Computed values

According to r2SCAN+rVV10, Ag₃Sn(001) [Pmmn] grown on PbZrO₃(011) [Pbam] (remark: this method failed a lab check: work of separation) has a separation work of 0.598 J/m².